Mg2Ag5Sn2 (Amm2) | r2SCAN | mean atoms-in-molecules (AIM) basin volume for Mg: 7.3 Å^3 | mean atoms-in-molecules (AIM) basin volume for Ag: 22.0 Å^3 | mean atoms-in-molecules (AIM) basin volume for Sn: 27.9 Å^3
SrMn(SeO3)2 (P21/c) | r2SCAN+U | mean atoms-in-molecules (AIM) basin volume for Sr: 16.9 Å^3 | mean atoms-in-molecules (AIM) basin volume for Mn: 11.1 Å^3 | mean atoms-in-molecules (AIM) basin volume for Se: 17.4 Å^3 | mean atoms-in-molecules (AIM) basin volume for O: 16.0 Å^3
Rb3CaHg2F9 (P-3m1) | r2SCAN | mean atoms-in-molecules (AIM) basin volume for Rb: 27.0 Å^3 | mean atoms-in-molecules (AIM) basin volume for Ca: 11.2 Å^3 | mean atoms-in-molecules (AIM) basin volume for Hg: 17.5 Å^3 | mean atoms-in-molecules (AIM) basin volume for F: 16.4 Å^3
Mg4GeSe6 (Cc) | r2SCAN+rVV10 | mean atoms-in-molecules (AIM) basin volume for Mg: 7.0 Å^3 | mean atoms-in-molecules (AIM) basin volume for Ge: 14.3 Å^3 | mean atoms-in-molecules (AIM) basin volume for Se: 39.0 Å^3
Ca3LaAl8 (P3m1) | r2SCAN | mean atoms-in-molecules (AIM) basin volume for Ca: 14.5 Å^3 | mean atoms-in-molecules (AIM) basin volume for La: 24.3 Å^3 | mean atoms-in-molecules (AIM) basin volume for Al: 23.9 Å^3
IrSbAs (P21/c) | r2SCAN | mean atoms-in-molecules (AIM) basin volume for Ir: 20.1 Å^3 | mean atoms-in-molecules (AIM) basin volume for Sb: 20.9 Å^3 | mean atoms-in-molecules (AIM) basin volume for As: 19.0 Å^3
CsHg2TiI8 (P-1) | r2SCAN+U+rVV10 | mean atoms-in-molecules (AIM) basin volume for Cs: 41.6 Å^3 | mean atoms-in-molecules (AIM) basin volume for Hg: 26.8 Å^3 | mean atoms-in-molecules (AIM) basin volume for Ti: 11.7 Å^3 | mean atoms-in-molecules (AIM) basin volume for I: 48.1 Å^3
zirconium(IV) pyrophosphate (P21/c) | r2SCAN | mean atoms-in-molecules (AIM) basin volume for Zr: 10.0 Å^3 | mean atoms-in-molecules (AIM) basin volume for P: 2.8 Å^3 | mean atoms-in-molecules (AIM) basin volume for O: 17.2 Å^3
La6Mg5Zn (Cmmm) | r2SCAN | mean atoms-in-molecules (AIM) basin volume for La: 31.7 Å^3 | mean atoms-in-molecules (AIM) basin volume for Mg: 29.0 Å^3 | mean atoms-in-molecules (AIM) basin volume for Zn: 31.7 Å^3
Sc2Zn16Sn (R3m) | r2SCAN | mean atoms-in-molecules (AIM) basin volume for Sc: 12.9 Å^3 | mean atoms-in-molecules (AIM) basin volume for Zn: 15.3 Å^3 | mean atoms-in-molecules (AIM) basin volume for Sn: 23.5 Å^3
Hg(SeH)Br (Cm) | r2SCAN+rVV10 | mean atoms-in-molecules (AIM) basin volume for Hg: 26.3 Å^3 | mean atoms-in-molecules (AIM) basin volume for H: 6.8 Å^3 | mean atoms-in-molecules (AIM) basin volume for Se: 28.6 Å^3 | mean atoms-in-molecules (AIM) basin volume for Br: 37.5 Å^3
Ti2GaSb3 (P-4m2) | r2SCAN | mean atoms-in-molecules (AIM) basin volume for Ti: 11.6 Å^3 | mean atoms-in-molecules (AIM) basin volume for Ga: 17.7 Å^3 | mean atoms-in-molecules (AIM) basin volume for Sb: 26.9 Å^3
HfTiMoO6 (P42nm) | r2SCAN+U | mean atoms-in-molecules (AIM) basin volume for Hf: 9.9 Å^3 | mean atoms-in-molecules (AIM) basin volume for Ti: 6.9 Å^3 | mean atoms-in-molecules (AIM) basin volume for Mo: 10.6 Å^3 | mean atoms-in-molecules (AIM) basin volume for O: 12.7 Å^3
Tl3PaU3Te8 (R-3m) | r2SCAN+rVV10 | mean atoms-in-molecules (AIM) basin volume for Tl: 32.5 Å^3 | mean atoms-in-molecules (AIM) basin volume for Pa: 23.6 Å^3 | mean atoms-in-molecules (AIM) basin volume for U: 24.2 Å^3 | mean atoms-in-molecules (AIM) basin volume for Te: 44.5 Å^3
Gd3Tl5 (Cmcm) | r2SCAN | mean atoms-in-molecules (AIM) basin volume for Gd: 20.7 Å^3 | mean atoms-in-molecules (AIM) basin volume for Tl: 31.1 Å^3
Y5Al2Te (I4/mcm) | r2SCAN | mean atoms-in-molecules (AIM) basin volume for Y: 20.9 Å^3 | mean atoms-in-molecules (AIM) basin volume for Al: 34.8 Å^3 | mean atoms-in-molecules (AIM) basin volume for Te: 41.7 Å^3
Sc2Mg2Ag2AuIn (P-4m2) | r2SCAN | mean atoms-in-molecules (AIM) basin volume for Sc: 11.9 Å^3 | mean atoms-in-molecules (AIM) basin volume for Mg: 6.3 Å^3 | mean atoms-in-molecules (AIM) basin volume for Ag: 27.3 Å^3 | mean atoms-in-molecules (AIM) basin volume for Au: 32.2 Å^3 | mean atoms-in-molecules (AIM) basin volume for In: 32.2 Å^3
Ac4NiGa3O12 (I4/mmm) | r2SCAN+U | mean atoms-in-molecules (AIM) basin volume for Ni: 7.2 Å^3 | mean atoms-in-molecules (AIM) basin volume for Ga: 6.5 Å^3 | mean atoms-in-molecules (AIM) basin volume for Ac: 19.6 Å^3 | mean atoms-in-molecules (AIM) basin volume for O: 11.5 Å^3
AcBi2O4At (P4/mmm) | r2SCAN | mean atoms-in-molecules (AIM) basin volume for Bi: 21.6 Å^3 | mean atoms-in-molecules (AIM) basin volume for Ac: 20.6 Å^3 | mean atoms-in-molecules (AIM) basin volume for O: 14.5 Å^3 | mean atoms-in-molecules (AIM) basin volume for At: 44.9 Å^3
TaNb4C4 (I4/m) | r2SCAN | mean atoms-in-molecules (AIM) basin volume for Ta: 15.5 Å^3 | mean atoms-in-molecules (AIM) basin volume for Nb: 12.2 Å^3 | mean atoms-in-molecules (AIM) basin volume for C: 11.5 Å^3
BaRuN3 (Cmcm) | r2SCAN | mean atoms-in-molecules (AIM) basin volume for Ba: 24.6 Å^3 | mean atoms-in-molecules (AIM) basin volume for Ru: 16.4 Å^3 | mean atoms-in-molecules (AIM) basin volume for N: 13.0 Å^3
FeBe5 (F-43m) | r2SCAN | mean atoms-in-molecules (AIM) basin volume for Fe: 17.2 Å^3 | mean atoms-in-molecules (AIM) basin volume for Be: 3.1 Å^3
HoZn3 (Pnma) | r2SCAN | mean atoms-in-molecules (AIM) basin volume for Ho: 16.9 Å^3 | mean atoms-in-molecules (AIM) basin volume for Zn: 18.0 Å^3
Sc6FeP2 (Pmc21) | r2SCAN | mean atoms-in-molecules (AIM) basin volume for Sc: 13.1 Å^3 | mean atoms-in-molecules (AIM) basin volume for Fe: 33.5 Å^3 | mean atoms-in-molecules (AIM) basin volume for P: 29.7 Å^3
Pt9Ga2Sb (P4/mmm) | r2SCAN | mean atoms-in-molecules (AIM) basin volume for Pt: 16.7 Å^3 | mean atoms-in-molecules (AIM) basin volume for Ga: 10.4 Å^3 | mean atoms-in-molecules (AIM) basin volume for Sb: 14.7 Å^3
Ti3Ir2Pt (Cmmm) | r2SCAN | mean atoms-in-molecules (AIM) basin volume for Ti: 9.2 Å^3 | mean atoms-in-molecules (AIM) basin volume for Ir: 20.8 Å^3 | mean atoms-in-molecules (AIM) basin volume for Pt: 20.9 Å^3
Cu2C3N3H3I2 (Cmc21) | r2SCAN | mean atoms-in-molecules (AIM) basin volume for Cu: 15.7 Å^3 | mean atoms-in-molecules (AIM) basin volume for C: 7.8 Å^3 | mean atoms-in-molecules (AIM) basin volume for N: 14.6 Å^3 | mean atoms-in-molecules (AIM) basin volume for H: 6.3 Å^3 | mean atoms-in-molecules (AIM) basin volume for I: 43.1 Å^3
ScRhPdBi (F-43m) | r2SCAN | mean atoms-in-molecules (AIM) basin volume for Sc: 10.8 Å^3 | mean atoms-in-molecules (AIM) basin volume for Rh: 20.8 Å^3 | mean atoms-in-molecules (AIM) basin volume for Pd: 19.3 Å^3 | mean atoms-in-molecules (AIM) basin volume for Bi: 21.7 Å^3
K2NpCl6 (C2/m) | r2SCAN+U | mean atoms-in-molecules (AIM) basin volume for K: 23.5 Å^3 | mean atoms-in-molecules (AIM) basin volume for Np: 18.1 Å^3 | mean atoms-in-molecules (AIM) basin volume for Cl: 35.7 Å^3
Ba6SnN2 (C2/c) | r2SCAN+rVV10 | mean atoms-in-molecules (AIM) basin volume for Ba: 37.0 Å^3 | mean atoms-in-molecules (AIM) basin volume for Sn: 71.3 Å^3 | mean atoms-in-molecules (AIM) basin volume for N: 19.2 Å^3
ZrTaAl (Imma) | r2SCAN | mean atoms-in-molecules (AIM) basin volume for Zr: 16.8 Å^3 | mean atoms-in-molecules (AIM) basin volume for Ta: 23.8 Å^3 | mean atoms-in-molecules (AIM) basin volume for Al: 16.9 Å^3
La4Zn3 (R-3m) | r2SCAN | mean atoms-in-molecules (AIM) basin volume for La: 28.8 Å^3 | mean atoms-in-molecules (AIM) basin volume for Zn: 29.1 Å^3